Calculated properties

## AuYOTe (space group P4/nmm, no. 129)
r2SCAN meta-GGA results
formation energy: -1.93 eV/atom

## rock salt magnesium oxide, B substituting for Mg neighboring Na substituting for Mg
HSE06 hybrid DFT results
remark: shallow levels aren't counted
highest stable charge: 1 e
lowest stable charge: -2 e

## Cs2Br5Cl12 (space group C2/m)
r2SCAN+rVV10 results
distance to the next valence band of its spin: 0.00 eV

## Al6Cu2CoRu (space group P3m1, no. 156)
AM05 results
volume: 14.4 Å³/atom